{"formula": "Cu2CdSiSe3S", "sg": "Cm", "xc": "r2SCAN", "Fröhlich α (electrons)": 0.288, "electron polaron binding energy E_p [meV]": 7.5, "conduction-band polaron mass [m_e]": 0.14, "Frohlich coupling strength for holes": 0.682, "E_bind of the hole polaron [meV]": 18}
{"formula": "Rb3InI6O18", "sg": "#2", "xc": "r2SCAN", "Fröhlich α (electrons)": 3.12, "electron polaron binding energy E_p [meV]": 125, "conduction-band polaron mass [m_e]": 1.6, "Frohlich coupling strength for holes": 4.73, "E_bind of the hole polaron [meV]": 197, "effective LO phonon energy ħω_LO [meV]": 38}
{"formula": "ZnBa2F6", "sg": "#64", "xc": "r2SCAN", "Fröhlich α (electrons)": 4.66, "electron polaron binding energy E_p [meV]": 198, "conduction-band polaron mass [m_e]": 2.0, "effective LO phonon energy ħω_LO [meV]": 40}
{"formula": "W3Lu2O12", "sg": "#15", "xc": "r2SCAN", "Fröhlich α (electrons)": 4.87, "electron polaron binding energy E_p [meV]": 300, "Frohlich coupling strength for holes": 5.29, "E_bind of the hole polaron [meV]": 328, "effective LO phonon energy ħω_LO [meV]": 57}
{"formula": "AgHoTe2", "sg": "#113", "xc": "r²SCAN+rVV10 and r²SCAN", "Fröhlich α (electrons)": 0.742, "electron polaron binding energy E_p [meV]": 13, "conduction-band polaron mass [m_e]": 0.39, "Frohlich coupling strength for holes": 0.789, "E_bind of the hole polaron [meV]": 14, "m* (hole polaron) [m_e]": 0.47}
{"formula": "HgBaS2", "sg": "#26", "xc": "r²SCAN+rVV10 and r²SCAN", "Fröhlich α (electrons)": 1.47, "electron polaron binding energy E_p [meV]": 36, "conduction-band polaron mass [m_e]": 0.50, "Frohlich coupling strength for holes": 2.86, "E_bind of the hole polaron [meV]": 71, "m* (hole polaron) [m_e]": 2.4}
{"formula": "Mg5Si2O8F2", "sg": "#14", "xc": "r2SCAN", "Fröhlich α (electrons)": 2.10, "electron polaron binding energy E_p [meV]": 175, "conduction-band polaron mass [m_e]": 0.67, "Frohlich coupling strength for holes": 7.05, "effective LO phonon energy ħω_LO [meV]": 81}
{"formula": "Mg(NO3)2", "sg": "Pa-3", "xc": "r2SCAN", "Fröhlich α (electrons)": 15.8, "effective LO phonon energy ħω_LO [meV]": 63}